| Crystal | Space group | Theory | Unit cell volume [Å³] | Number of formula units Z |
|---|---|---|---|---|
| hafnium selenide (HfSe) | P-6m2 | PBEsol | 37.57 | 1 |